Within DFT-HSE06, a Cl(O)-Cl(O) pair in wurtzite ZnO (P63mc) (remark: shallow levels aren't counted) is found to have an only stable charge of 2 e.
Within DFT-HSE06, a Zr(In)-F(O) pair in bixbyite In2O3 (remark: shallow levels aren't counted) is found to have an only stable charge of 2 e.
The point defect S(C) in β-SiC was studied in DFT-HSE06 (remark: shallow levels aren't counted), where its only stable charge equals 2 e.
Within DFT-HSE06, Se on As's site in zinc-blende GaAs (F-43m) (remark: shallow levels aren't counted) is found to have an only stable charge of 1 e.